Calculated properties

| compound | symmetry | case | functional | remark | specific surface energy [J/m^2] |
|---|---|---|---|---|---|
| TmAg3Cl6 (thulium silver chloride) | R-3 | (0001) face, differently terminated | DFT (r2SCAN) | may be polar | 0.24 |
| Mg3IrO6 (magnesium iridium oxide) | R3 | (10-17) face | DFT (r2SCAN) | may be polar | 1.32 |
| Ba2S3 | I41md | (110) surface | DFT (r2SCAN) | - | 0.45 |
| Cu4Ge (copper germanide) | I4/m | (121) face, terminated by Cu4Ge over Cu4Ge | DFT (r2SCAN) | - | 1.16 |